crystal & symmetry & case & observed & functional & remark & magnetization M [μB per atom] \\
\hline
NiPt$_{12}$Cu$_3$ & #123 & - & - & r2SCAN & - & 0.0 \\
Gd$_4$OsBr$_4$ & #15 & - & - & r²SCAN+rVV10 & - & 0.0 \\
Co$_7$Al & #225 & (001) plane strained biaxially by +1.5% & - & AM05 & - & 1.1 \\
ScNi & #221 & - & - & r2SCAN & - & 0.0 \\
Cr$_8$P$_5$ & #38 & - & - & r2SCAN & - & 0.0 \\
LaCoGe & P4/nmm & spins ferromagnetic & - & PBEsol & - & 0.1 \\
Ti4Al & Imma & - & - & r2SCAN & - & 0.0 \\
LiSr$_2$Cu$_2$ & #65 & - & - & r2SCAN & - & 0.0 \\
Ti$_3$CO$_2$ & #70 & - & - & r2SCAN & - & 0.0 \\
MnCo2Al & Fm-3m & - & saturation moment per atom = 1 μB & TPSS & - & 1.0 \\
TiGe & #44 & using the SnGe cell parameters & - & HSEsol & - & 0.8 \\
Fe$_4$Ni$_5$ & - & (100) slab, around 11 Å thick, {110} surface in the parent cubic setting, substitutional Ru on the outermost Fe sites & - & r2SCAN & - & 1.6 \\
MnCu2Zn & P4/mmm & -1.5% biaxial strain in the (001) plane, other dimensions held & - & PBEsol & - & 0.0 \\
Rb$_2$MgPu$_3$O$_{12}$ & #2 & - & - & r²SCAN+U & - & 0.1 \\
CoCN$_2$ (cobalt cyanamide) & #194 & - & - & r2SCAN & - & 0.0 \\
L10 MnPd & - & (001) plane strained biaxially by +1% & - & SOGGA & - & 0.0 \\
ordered CuAlSe$_{1.5}$S$_{0.5}$ & #5 & - & - & HSE06 & - & 0.0 \\
orthorhombic copper metagermanate & - & - & - & r²SCAN+rVV10 & - & 0.0 \\
Ac3Al2TiO9 & C2/m & - & - & r²SCAN+U & - & 0.0 \\
Cu2(AsO4)Cl & P21/m & - & - & r²SCAN+U & - & 0.0 \\
CuMgNiCoSe$_4$ & #129 & - & - & r²SCAN+rVV10 & - & 0.0 \\
Mn$_2$(PO$_4$)Cl & #33 & - & - & r²SCAN+U & - & 0.0 \\
Nb$_5$S$_6$F$_6$ & #15 & - & - & r²SCAN+rVV10 & the magnetic order is undecided & 0.1 \\
KLiFeCl$_5$ & #15 & - & - & r²SCAN+U+rVV10 & - & 0.0 \\